monoclinic Ba₃MnSb₂O₉ (C2/c, monoclinic) was studied in r²SCAN+U, where its √⟨u_a²⟩ of Ba at 298 K equals 0.089 Å, its square root of the b-axis mean-square displacement of Ba at 298 K equals 0.088 Å, its square root of the c-axis mean-square displacement (MSD) of Ba at 298 K equals 0.100 Å, its √⟨u_a²⟩ of Mn at 298 K equals 0.074 Å, its square root of the b-axis mean-square displacement of Mn at 298 K equals 0.074 Å and its square root of the c-axis mean-square displacement (MSD) of Mn at 298 K equals 0.072 Å.
Within r²SCAN+U, rhombohedral FeIn₂AlO₆ (R3, rhombohedral) is found to have a density of states effective mass for electrons of 6.0 m_e, an effective density of states at the conduction band edge at 300 K of 3.7e+20 cm^-3, an energy difference from the first conduction band to the next with the same spin of 0.01 eV, a hole effective mass mh* of 5.1 m_e, a density-of-states mass md* for holes of 9.7 m_e and a 300 K effective density of valence-band states NV of 7.6e+20 cm^-3.
tetragonal Ca₄Fe₄P₄CN₃ (I4mm, tetragonal) was studied in PET-OMat-S (machine-learned potential), where its volume per atom equals 13.8 Å³/atom.
Within r²SCAN+U, monoclinic Ba₂DyWO₆ (C2/m, monoclinic) is found to have a net magnetic moment excluding 4f moments of 0.00 μB per formula unit.
Within r²SCAN, orthorhombic K₃RuH₇ (Fmm2, orthorhombic) is found to have a density of states effective mass for electrons of 0.96 m_e, an effective density of states at the conduction band edge at 300 K of 2.4e+19 cm^-3, an energy separation to the next conduction band of 0.30 eV, a hole effective mass mh* of 26 m_e, a density-of-states mass md* for holes of 31 m_e and a 300 K effective density of valence-band states NV of 4.3e+21 cm^-3.
Within r²SCAN+U, Tl2Ni2O7 (Fd-3m) is found to have a formation energy of -0.78 eV per atom.
Within r²SCAN + spin-orbit coupling, mobile electrons in monoclinic ThB₂O₅ (C2/c, monoclinic) (remark: The electrons are so heavy that they may hop rather than move in bands, which the calculation assumes) is found to have a Seebeck coefficient at 900 K and a carrier concentration of 1e+18 cm⁻³ of -860 μV/K, a Seebeck coefficient at 900 K and a carrier concentration of 1e+19 cm⁻³ of -662 μV/K, a Seebeck coefficient at 900 K and a carrier concentration of 1e+20 cm⁻³ of -463 μV/K and a Seebeck coefficient at 900 K and a carrier concentration of 1e+21 cm⁻³ of -263 μV/K.
Within HSE, orthorhombic InB₃P₂As₂ (Amm2, orthorhombic) (remark: without LO-TO splitting) is found to have a highest optical phonon frequency at Γ of 721 cm^-1.
Within r²SCAN, hexagonal Sc₄InAlN₂ (P-6m2, hexagonal) is found to have a mean Bader charge on scandium atoms of 1.59 e, a mean Bader charge on indium atoms of -1.14 e, a mean Bader charge on aluminum atoms of -1.21 e and a mean Bader charge on nitrogen atoms of -2.00 e.
orthorhombic NbWRuNi₅ (Pmm2, orthorhombic) was studied in SG4, where its volume per atom equals 12.2 Å³/atom.
Within HSE, triclinic (H₃O)Br·2H₂O (P1, triclinic) is found to have a theoretical smallest valence-to-conduction band separation at the same k-point of 5.34 eV and a theoretical band gap with SOC of 5.28 eV.
tetragonal Pd₅Au₂Cu (I4/mmm, tetragonal) was studied in LDA (remark: doubtful: it includes the strain energy of another functional's geometry), where its formation energy equals -0.04 eV per atom.
monoclinic LiBi₂IrO₆ (P2₁/c, monoclinic) was studied in r²SCAN, where its electron effective mass equals 3.30 m_e.
C6Cl2N2S4 (P21/c) (+2.4% biaxial strain in the (001) plane) was studied in rVV10, where its energy relative to the unstrained structure equals 1.286 meV per atom and its mean biaxial stress (tension positive) equals 0.497 GPa.
Ta3MoCo2 (Fmm2) was studied in PBEsol+DMFT, where its long-time d-shell moment in the paramagnet (maximum over sites) equals 0.135 μB and its largest instantaneous d-shell moment m_inst equals 1.780 μB.
Within r²SCAN, rhombohedral LaMg₃Ag₄ (R-3m, rhombohedral) is found to have a Mg–Ag nearest-neighbor distance of 2.70 Å and a La–Ag nearest-neighbor distance of 3.25 Å.